Task: estimate the PBE result for AlB₂N₂P [I4̄m2, no. 119].
Answer: unit-cell volume (12 atoms) 113.6 Å³